When Zr₂Ta₂CoIrSi₄ [#21] is calculated with PBEsol+DMFT, the electronic specific heat coefficient is 29.62 mJ/(mol K²).

When MgRuIrSn [#216] is calculated with PBEsol+DMFT, the electronic specific heat coefficient is 3.220 mJ/(mol K²).

When MoRu₂Al [#123] is calculated with PBEsol+DMFT, the electronic specific heat coefficient is 6.304 mJ/(mol K²).

When Hf₃TiBi₂P₂ [#156] is calculated with PBEsol+DMFT, the electronic specific heat coefficient is 5.216 mJ/(mol K²).

When Cu3Au-type VIr₃ (at 6 GPa) is calculated with PBEsol+DMFT, the electronic specific heat coefficient is 5.244 mJ/(mol K²).

When IrCuO4 [I41md] is calculated with PBEsol+DMFT, the electronic specific heat coefficient is 6.576 mJ/(mol K²).

We ran PBEsol+DMFT on Ta3Ti5 [R32] and found that its electronic specific heat coefficient is 33.072 mJ/(mol K²).

We ran PBEsol+DMFT on Nb2Cu3Al [P63/mmc] and found that its electronic specific heat coefficient is 27.198 mJ/(mol K²).

We ran PBEsol+DMFT on MnFePt [#44] (on the lattice of MnFeNi) and found that its electronic specific heat coefficient is 15.486 mJ/(mol K²).

We ran PBEsol+DMFT on ZrNi2Zn3 [P6/mmm] and found that its electronic specific heat coefficient is 13.524 mJ/(mol K²).

When Ca2NiPtGa [Imm2] (at 6 GPa) is calculated with PBEsol+DMFT, the electronic specific heat coefficient is 5.460 mJ/(mol K²).

We ran PBEsol+DMFT on TiVMo₂N₄ [#156] (on the lattice of ZrVMo2N4) and found that its electronic specific heat coefficient is 19.016 mJ/(mol K²).

When MnCoAl₂ [#123] is calculated with PBEsol+DMFT, the electronic specific heat coefficient is 33.004 mJ/(mol K²).

We ran PBEsol+DMFT on ThCr2Si2-type SmCo₂P₂ (+0.8% uniaxial strain along [001]) and found that its electronic specific heat coefficient is 35.350 mJ/(mol K²).

When Zr4Ir2Co [R-3m] (-2% biaxial strain in the (0001) plane) is calculated with PBEsol+DMFT, the electronic specific heat coefficient is 20.888 mJ/(mol K²).

We ran PBEsol+DMFT on Ag₂Ni₅ [#139] and found that its electronic specific heat coefficient is 120.26 mJ/(mol K²).